DFT results

TaW2C2 (space group R-3m) by r2SCAN → total spin moment 0.00 μB per formula unit
CsTh2Te3 (space group P-3m1) by r2SCAN → total spin moment 0.00 μB per formula unit